Pb4AtI7 (Cm, no. 8) / DFT-LDA / volume of the conventional unit cell: 946.6 Å³ / number of formula units Z: 2
Ca2AsI (R-3m, no. 166) / r²SCAN / volume of the conventional unit cell (hexagonal axes, 12 atoms): 372.2 Å³
zinc difluoride (Cmce, no. 64) / r2SCAN+rVV10 / volume of the conventional unit cell (Z = 4): 142.8 Å³
SbP5 (P21/m, no. 11) / r²SCAN / volume of the conventional unit cell (Z = 2): 258.8 Å³ / volume per atom: 21.57 Å³